Computed values

r²SCAN+U predicts that rhombohedral BaNiO2 (R-3m, no. 166) has a ΔH_f of -1.73 eV atom⁻¹.

PET-MAD-S 1.6 (machine-learned potential) predicts that rhombohedral AgInSn (R3m, no. 160) has a ΔH_f of 0.12 eV atom⁻¹.

r²SCAN predicts that orthorhombic bismuth orthoborate (BiBO3) (Pna21, no. 33) has a ΔH_f of -1.88 eV atom⁻¹.

r²SCAN gives HfFe8Al4 (I4/mmm) a ΔH_f of -0.20 eV atom⁻¹.

LDA gives cubic Na2PdPt (Fm-3m, no. 225) a ΔH_f of 0.20 eV atom⁻¹.

r²SCAN predicts that monoclinic ScTi3N5 (Cm, no. 8) has a ΔH_f of -1.73 eV atom⁻¹.

PBE gives orthorhombic gadolinium oxyhydride (GdHO) (Pnma, no. 62) a ΔH_f of -2.21 eV atom⁻¹.

PBE gives tetragonal KCr2Te2 (I4/mmm, no. 139) a ΔH_f of -0.30 eV atom⁻¹.

Experiment gives SiC (phase not stated) a formation enthalpy of -15 kcal/mol (298 K). r²SCAN+rVV10 predicts that SiC (Amm2) has a ΔH_f of 0.16 eV atom⁻¹.

r²SCAN+D4 predicts that orthorhombic NbOBr2F (Imm2, no. 44) has a ΔH_f of -2.10 eV atom⁻¹.

As measured, HfO2 (monoclinic, P21/c) has a formation enthalpy of -3.9547 eV/atom (298 K). r²SCAN+U gives c-hafnium oxide (spin-paired calculation) a ΔH_f of -3.82 eV atom⁻¹.

r²SCAN gives trigonal Li2SrO2 (P-3m1, no. 164) a ΔH_f of -2.31 eV atom⁻¹.